First-principles data

Calculations on SrMg2S3 (space group P-3m1) with r2SCAN meta-GGA yield an isochoric specific heat at 298 K of 0.593 J/(g K). With r2SCAN meta-GGA, we obtain for BeGeP2 (space group I-42d) an isochoric specific heat at 298 K of 0.546 J/(g K). Calculations on Sr2InGaO5 (space group Cmc2_1) with r2SCAN meta-GGA yield an isochoric specific heat at 298 K of 0.419 J/(g K). Calculations on tavorite LiFe(SO4)F (space group P-1) with r2SCAN+U yield an isochoric specific heat at 298 K of 0.778 J/(g K). Calculations on Y2MgTe4 (space group C2/m) with r2SCAN+rVV10 yield an isochoric specific heat at 298 K of 0.237 J/(g K). Calculations on Ag2GaAlO4 (space group I-4) with r2SCAN meta-GGA yield an isochoric specific heat at 298 K of 0.411 J/(g K). Calculations on K2Y4Cu4Se9 (space group C2/m) with r2SCAN meta-GGA yield an isochoric specific heat at 298 K of 0.327 J/(g K). With r2SCAN+rVV10, we obtain for CrSbS3 (space group Pnma) an isochoric specific heat at 298 K of 0.415 J/(g K). Calculations on Gd3NiAlS7 (space group P63) with r2SCAN meta-GGA yield an isochoric specific heat at 298 K of 0.347 J/(g K). With r2SCAN meta-GGA, we obtain for Cs2NaVO4 (space group P2_1/m) an isochoric specific heat at 298 K of 0.405 J/(g K). With r2SCAN+U, we obtain for NaCaMn2(HPO4)2(PO4) (space group C2/c) an isochoric specific heat at 298 K of 0.721 J/(g K). Calculations on MgZnTe2 (space group P-4m2) with r2SCAN+rVV10 yield an isochoric specific heat at 298 K of 0.275 J/(g K). With r2SCAN meta-GGA, we obtain for Y3(BO3)S3 (space group P-1) an isochoric specific heat at 298 K of 0.463 J/(g K). With r2SCAN meta-GGA, we obtain for NaAsS2 (space group P2_1/c) an isochoric specific heat at 298 K of 0.567 J/(g K). Calculations on Li2CaHfF8 (space group I-4) with r2SCAN meta-GGA yield an isochoric specific heat at 298 K of 0.639 J/(g K). With r2SCAN meta-GGA, we obtain for calcium ferrite-type SrSc2O4 an isochoric specific heat at 298 K of 0.575 J/(g K).